Computed values

compound	symmetry	case	theory	remark	result
CsCu2P4	I4/mmm, No. 139	-	r2SCAN	-	cell volume per atom 19.6 Å³/atom
NaTl-type LiGa	-	-	PBEsol	doubtful	dimensionless electron–phonon coupling λ_el-ph 0.297; conduction-electron mean free path at 300 K 23.74 nm
MnRu4Si3	P4/mmm, No. 123	-	PBE	-	maximum local moment m_max 3.17 μ_B; spontaneous magnetization 0.00 T; magnitude of the spin polarisation P at the Fermi energy 0.0 %; energy gain of the FM state over the most stable alternative spin configuration -107 meV per magnetic atom
BaLuScO4	C2/m, No. 12	-	r2SCAN	-	formation energy -3.59 eV atom⁻¹
SnSe, doped with 10^17.5 cm⁻³ Na, grown at 520 °C with anion share 1	-	-	HSE (33% exact exchange) defect energies in mass action	-	log10 of the hole concentration in cm⁻³ 19.13; log10 of the compensating charge density in e/cm³ 14.37; supersaturation (μ − μ_sat) -0.419 eV
Au2CuAl	I-4m2	-	SevenNet-l3i5 (machine-learned potential)	-	lowest zone-centre optic mode frequency (negative when imaginary) 53.10 1/cm
TiSnSe4	P3m1, No. 156	Cl dopant on a Se site (site 3 of 4), 1-in-16 replacement	SevenNet-l3i5+D3(BJ) (machine-learned potential)	-	substitution energy -0.88 eV
rutile VO2	P42/mnm, No. 136	(100) surface plane, 9.1 Å thick film	r2SCAN	-	average nearest-neighbor distance 1.836 Å; slab thickness d between the centres of the outermost atoms 8.760 Å; minimum interatomic distance 1.744 Å
ZrBrCl	P21/m, No. 11	-	r²SCAN+rVV10	-	crystallographic density D_x 4.78 g/cm^3; energy relative to the most stable decomposition products 42 meV/atom; cohesive energy per atom 4.66 eV atom⁻¹
Si2CSn	Fmm2, No. 42	ε_[001] = +1%, uniaxial	PBEsol	-	transverse wave speed c_T in a polycrystalline solid 3.547 km/s; Debye temperature (elastic) 443.3 K
RbInSe2	R-3m, No. 166	-	PET-OMAD-S (machine-learned potential)	-	lowest zone-centre optic mode frequency (negative when imaginary) 63.95 1/cm
Lu2SCl4	P-1, No. 2	-	PBE	-	magnetic moment 0.00 μB per atom